Simulation summary

Within r²SCAN, HfPt5Au2 (I4/mmm) is found to have a compression modulus of 214 GPa.
Ni5GeSi (P4/mmm) was studied in PET-OMat-S (machine-learned potential), where its compression modulus equals 184 GPa.